First-principles data

* Cu3BrI2 [Imm2]: PET-OMat-S (machine-learned potential) energy of formation -0.28 eV/atom
* Ni4Mn4GeSi3 [Pm]: r2SCAN energy of formation -0.47 eV/atom
* SrTiPt [P4/nmm]: r2SCAN energy of formation -0.72 eV/atom
* Ga2In2BAs5 [C2]: r2SCAN energy of formation -0.18 eV/atom
* NiCaSi [P4/nmm]: PET-OMat-S (machine-learned potential) energy of formation -0.56 eV/atom
* ZrIr [Pm-3m]: HSE06 energy of formation -0.90 eV/atom
* C9H20Br4ClN [I-4]: r2SCAN+rVV10 energy of formation -0.17 eV/atom
* Al3GaIn2P6 [P3m1]: SOGGA energy of formation -0.32 eV/atom
* Zr2Al2O7 [Fd-3m]: HSE06 energy of formation -2.60 eV/atom
* alpha-NaVO3 [C2/c]: r2SCAN+rVV10 energy of formation -2.52 eV/atom; vs lab value: formation enthalpy = -2.47 eV/atom (monoclinic, 298 K)
* ZrB2C [R-3m]: PBEsol energy of formation -0.42 eV/atom
* Ru5Ta3B2 [P4/mbm]: r2SCAN energy of formation -0.58 eV/atom
* AlCo2Gd6 [Immm]: r2SCAN energy of formation -0.14 eV/atom
* Al2FeTa [P3m1]: r2SCAN energy of formation -0.23 eV/atom
* TiZr5N2 [P-6m2]: r2SCAN energy of formation -0.94 eV/atom
* Rh4TiZn3 [P4/mmm]: BEEF-vdW energy of formation -0.61 eV/atom
* C5H3ClCuNS [P2_1/c]: r2SCAN+rVV10 energy of formation -0.02 eV/atom
* Sn2Sr2N [P2_1/m]: r2SCAN+rVV10 energy of formation -0.65 eV/atom
* Co3YLa5 [C2/m]: r2SCAN energy of formation 0.03 eV/atom
* Gd-211 [Pnma]: LDA energy of formation -2.98 eV/atom
* VCdCu2S2Se2 [Fmm2]: SevenNet-0 (machine-learned potential) energy of formation -0.47 eV/atom
* IrMnCrGe [F-43m]: r2SCAN energy of formation -0.28 eV/atom
* IrErGe3 [I4mm]: PBEsol energy of formation -0.63 eV/atom
* Zn3W3O8 [R3m]: r2SCAN energy of formation -1.77 eV/atom